compound  symmetry  functional  result
Ta2AuAl  #139  PET-MAD-S 1.6 (machine-learned potential)  conventional cell volume (Z = 2) 133.0 Å³; volume per atom 16.62 Å³
C10H10AuN2S8  #2  r2SCAN+D3(BJ)  unit cell volume 815.7 Å³; number of atoms in the cell 62
GeSi2O6  #21  PET-OMat-S (machine-learned potential)  unit cell volume 268.0 Å³; number of formula units Z 2
Co4PtCu4  I4/mmm  MACE-MPA-0 (machine-learned potential)  cell volume V (Z = 2) 217.0 Å³; volume per atom 12.05 Å³